Computed values

compound	symmetry	method	result
Fr3K2H5	C2/m	r²SCAN+rVV10	volume of the conventional unit cell (Z = 2) 568.8 Å³
In4AlP5	No. 8	PET-MAD-S 1.6 (machine-learned potential)	unit cell volume (20 atoms) 491.2 Å³